Calculated properties

Within RPBE, the (1 1 1) facet of Y2CuSi3 (yttrium copper silicide) (Fmmm) (remark: on (111), next to Cu, Si and Y) is found to have a dissociative chemisorption energy of N2 with fragments on neighbouring sites at the RPBE level of -0.16 eV.